At the PBEsol level, a Lu dopant on a Pt site (Lu_Pt) (site 1 of 3) in PtS [P42/m, tetragonal] (sublattice concentration 1/16) shows a substitution energy of -2.51 eV.